Calculations on orthorhombic CrF$_{5}$ (chromium(V) fluoride) in Pbcm, no. 57 with r2SCAN+U+rVV10 yield a K$_{0}$ of 18 GPa.
Calculations on monoclinic disilver dimolybdate with DFT-r2SCAN yield a K$_{0}$ of 66 GPa.
Calculations on tetragonal YPt$_{2}$In$_{7}$ in I4/mmm, no. 139 with DFT-r2SCAN yield a K$_{0}$ of 85 GPa.
With DFT-r2SCAN, we obtain for tetragonal CaAuF$_{4}$ in I4/mcm, no. 140 a K$_{0}$ of 82 GPa.
With PET-OMat-S (machine-learned potential), we obtain for Sr4SeTe3 in Cmmm a K$_{0}$ of 34 GPa.
With DFT-r2SCAN, we obtain for hexagonal La$_{4}$VOSe$_{6}$ in P6$_{3}$mc, no. 186 a K$_{0}$ of 70 GPa.
With PET-MAD-S 1.6 (machine-learned potential), we obtain for trigonal ordered Rb$_{0.5}$Na$_{0.5}$AgTe in P$\bar{3}$m1, no. 164 a K$_{0}$ of 26 GPa.
With r2SCAN+U, we obtain for triclinic Cu$_{11}$V$_{6}$O$_{26}$ in P$\bar{1}$, no. 2 a K$_{0}$ of 79 GPa.
With DFT-r2SCAN, we obtain for CaNi4GeP2 in P4/mmm a K$_{0}$ of 139 GPa.
With DFT-r2SCAN, we obtain for monoclinic Ru$_{9}$Pt$_{8}$Cu$_{6}$Au$_{4}$ in Cm, no. 8 a K$_{0}$ of 230 GPa.
With AM05, we obtain for NaMgRhH6 in F-43m a K$_{0}$ of 52 GPa.
With DFT-r2SCAN, we obtain for cubic LaPt$_{4}$Si$_{12}$ in Im$\bar{3}$, no. 204 a K$_{0}$ of 142 GPa.
With r2SCANh, Reuss's bound, as under hydrostatic pressure, we obtain for A-type lanthanum sesquioxide a K$_{0}$ of 118 GPa. Experimentally, it has a bulk modulus of 113 GPa (A-type hexagonal).
Calculations on monoclinic Co$_{7}$Ge$_{3}$ in C2/m, no. 12 with DFT-r2SCAN yield a K$_{0}$ of 191 GPa.
Calculations on monoclinic La$_{2}$(CN$_{2}$)$_{3}$ in C2/m, no. 12 with DFT-r2SCAN yield a K$_{0}$ of 89 GPa.
With r2SCAN+rVV10, we obtain for triclinic C$_{20}$H$_{12}$N$_{2}$O$_{4}$Pb in P$\bar{1}$, no. 2 a K$_{0}$ of 14 GPa.
Calculations on rhombohedral Y$_{3}$Ag$_{3}$ZrTe$_{8}$ in R$\bar{3}$m, no. 166 with r2SCAN+rVV10 yield a K$_{0}$ of 47 GPa.
With DFT-r2SCAN, we obtain for tetragonal RhGa$_{4}$Al in I4/mcm, no. 140 a K$_{0}$ of 102 GPa.
With r2SCAN+rVV10, we obtain for YAgTe2 in P3m1 a K$_{0}$ of 49 GPa.
Calculations on tetragonal Co$_{5}$Ni$_{4}$Pt$_{4}$ in I4/m, no. 87 with DFT-r2SCAN yield a K$_{0}$ of 226 GPa.
With r2SCAN+rVV10, we obtain for Na2In2GeSe6 in Cc a K$_{0}$ of 22 GPa.
With PET-OMAD-S+D3(BJ) (machine-learned potential), we obtain for rhombohedral ZnSiO$_{3}$ (zinc metasilicate) in R3c, no. 161 a K$_{0}$ of 262 GPa. When ZnSiO3 (high-pressure P21/c clinopyroxene) is measured, the bulk modulus is 68 GPa (K0 of high-pressure phase).
With r2SCAN+rVV10, we obtain for cubic SrCaAgBi in F$\bar{4}$3m, no. 216 a K$_{0}$ of 39 GPa.
With DFT-r2SCAN, we obtain for tetragonal La$_{3}$ScAg$_{4}$ in P4/mmm, no. 123 a K$_{0}$ of 60 GPa.